DFT results

monoclinic MgZnSe$_2$ in Cm, monoclinic, (11-3) slab, MgZnSe$_2$-terminated, with MgZnSe$_2$ beneath, from the bulk band edges | r²SCAN+rVV10 | surface ionization energy: 6.25 eV
monoclinic Ni$_3$Se$_4$O$_{10}$Cl$_2$ in C2/m, monoclinic, (010) slab, terminated by a half-occupied layer of NiCl$_2$, with 3 O beneath, from the bulk band edges | HSE06 | surface ionization energy: 7.62 eV
K2NiF4-type La$_2$NiO$_4$, (101) slab, NiO-terminated, with O beneath, from the bulk band edges | r²SCAN+U | surface ionization energy: 4.52 eV
SrS3 in P-421m, (001) surface, ending in 2 S over S, from the bulk band edges | HSE06 | surface ionization energy: 6.65 eV
monoclinic Sr$_3$Ga$_2$As$_4$ in C2/c, monoclinic, (001) slab, terminated by a half-occupied layer of Sr, with GaAs beneath, from the bulk band edges | r²SCAN+rVV10 | surface ionization energy: 3.54 eV
triclinic AlVO$_3$ in P-1, triclinic, (100) slab, O-terminated, with O and AlV beneath, from the bulk band edges | HSE06 | surface ionization energy: 5.70 eV
tetragonal Zn$_2$AuGaTe$_4$ in I-42m, tetragonal, (102) slab | r2SCAN | surface ionization energy: 5.22 eV
Sc3GaO6 in Ia-3, (111) surface | r2SCAN | surface ionization energy: 6.48 eV
tetragonal Rb$_4$GaI$_5$ in I4, tetragonal, (100) slab, 11.2 Å film | LDA | surface ionization energy: 5.02 eV
double perovskite Ba$_2$MgMoO$_6$, (110) slab, terminated by 2 O, with Ba$_2$MgMoO$_2$ beneath, from the bulk band edges | HSE06 | surface ionization energy: 6.83 eV
tetragonal Sc$_2$InAlN$_4$ in P4mm, tetragonal, (110) slab, 4.5 Å film | HISS | surface ionization energy: 4.67 eV
triclinic C$_4$H$_7$N$_8$NaO$_3$ in P-1, triclinic, (001) slab, O-terminated, with NaH beneath, from the bulk band edges | r²SCAN+rVV10 | surface ionization energy: 6.88 eV
cubic CrAsSe in P2$_1$3, cubic, (001) slab, 12.1 Å film | HSE06 | surface ionization energy: 5.40 eV
monoclinic Ge$_8$S$_3$Se$_3$Te$_2$ in Cm, monoclinic, sheet, 2 layers | LDA (remark: doubtful) | surface ionization energy: 4.70 eV
Fr2RbSb in P63/mmc, (0001) surface, 18.0 Å film | HSE06 | surface ionization energy: 2.02 eV
trigonal B$_3$Se$_2$S in P-3m1, trigonal, (0001) slab | r²SCAN+rVV10 | surface ionization energy: 5.34 eV
monoclinic CoC$_2$O$_4$·2H$_2$O in C2/c, monoclinic, (100) slab, H-terminated, with O beneath, from the bulk band edges | HSE06 | surface ionization energy: 6.13 eV
orthorhombic FeTeSe in Pmn2$_1$, orthorhombic, (110) slab, no spin | r²SCAN+rVV10 | surface ionization energy: 4.80 eV
tetragonal HgBeSe$_2$ in I-42d, tetragonal, (110) slab, Se-terminated, with HgBe beneath, from the bulk band edges | HSE06 | surface ionization energy: 6.05 eV
petedunnite (CaZnSi$_2$O$_6$) in C2/c, monoclinic, (110) slab, terminated by O (out of SiO$_2$), with SiO (out of SiO$_2$) and O beneath, from the bulk band edges | HSE06 | surface ionization energy: 9.10 eV
monoclinic Mn(SCN)$_2$ in C2/m, monoclinic, (001) slab | r²SCAN+rVV10 | surface ionization energy: 5.85 eV
monoclinic K$_3$Zr(SO$_4$)F$_5$·H$_2$O in P2$_1$/c, monoclinic, (021) slab, K-terminated, with H beneath, from the bulk band edges | r2SCAN | surface ionization energy: 6.91 eV
trigonal Li$_3$LaAs$_2$ in P-3m1, trigonal, (10-10) slab, 18.7 Å film | AM05 | surface ionization energy: 3.68 eV
Tm2(C2O4)3·6H2O in P-1, (112) surface, ending in 2 O over H, from the bulk band edges | r²SCAN+rVV10 (remark: 4f levels left out) | surface ionization energy: 7.06 eV